First-principles data

1. tetragonal LiAlTe2(110) [I-42d]: the study of adsorption in HSE06+D4 (starting from r2SCAN's structures) adsorption energy ΔE_H calculated with HSE06+D4 0.72 eV
2. BiCuOTe [P4/nmm]: GGA-PBEsol atomic volume 19 Å³/atom
3. LuSeI [Pmmn]: r2SCAN+rVV10 shear modulus μ 17.4 GPa, Young's modulus E 41.5 GPa, lateral contraction ratio ν 0.19, calculated density 6.33 g/cm^3, bulk modulus 15.2 GPa, universal anisotropic index 3.0
4. CoPdNi [Imm2], +0.8% biaxial strain in the (001) plane: PBEsol+DMFT largest lasting magnetic moment of any d shell in the paramagnetic regime 1.657 Bohr magnetons, maximum instantaneous local moment of a d shell 1.893 Bohr magnetons